{"compound": "Mn₆MgSi₆", "space_group": "P6/mmm", "method": "r²SCAN", "unit-cell volume (13 atoms) [Å³]": 169.8}
{"compound": "BaAg2GeS3Se", "space_group": "P21", "method": "r²SCAN", "conventional cell volume (Z = 2) [Å³]": 395.7, "volume per atom [Å³]": 24.73}
{"compound": "Zr₂CO", "space_group": "P6₃/mmc", "method": "r²SCAN", "conventional cell volume (Z = 2) [Å³]": 102.7}
{"compound": "Cd2SSe", "space_group": "P4/mmm", "method": "LDA", "unit cell volume [Å³]": 82.85, "number of atoms in the cell": 4}
{"compound": "AlScZn₄O₇", "space_group": "P6₃/mmc", "method": "PBEsol", "volume of the conventional unit cell [Å³]": 293.6, "number of atoms in the cell": 26, "volume per atom [Å³]": 11.29}
{"compound": "calcite-type FeBO3", "space_group": "R-3c", "method": "r²SCAN", "volume of the conventional unit cell (hexagonal axes, Z = 6) [Å³]": 268.2}
{"compound": "SnGe₃S₄", "space_group": "Pmmm", "method": "PET-MAD-S 1.6 (machine-learned potential)", "volume of the conventional unit cell [Å³]": 169.3, "number of formula units Z": 1}
{"compound": "AgRu₄Nb₃", "space_group": "I4/mmm", "method": "PBEsol", "cell volume V (16 atoms) [Å³]": 245.2, "volume per atom [Å³]": 15.33}